## ZnCa2Sr2 (#139)
r²SCAN results
total spin moment per formula unit: 0.17 μB

## Ni3Co6GdAs5 (#194)
PBE+U results
remark: another spin order may be lower
magnetic moment: 9.21 μB per formula unit

## Ba2KNH2 (#166)
r²SCAN results
total magnetic moment per formula unit: 0.00 μB

## Tc2LaKO6 (#155)
r²SCAN results
total spin moment per formula unit: 0.00 μB

## PmBi2 (Pnma)
r²SCAN results
remark: 4f moments left out
magnetic moment per formula unit: 0.00 μB

## potassium hexafluoroprotactinate(V) (#225)
r²SCAN results
total magnetic moment: 0.00 μB/formula unit

## Pt3Rh2V4 (#12)
r²SCAN results
total spin moment: 0.00 μB/formula unit

## V2WTaS8 (#156)
LDA results
remark: another spin order may be lower
net moment: 1.18 μB per formula unit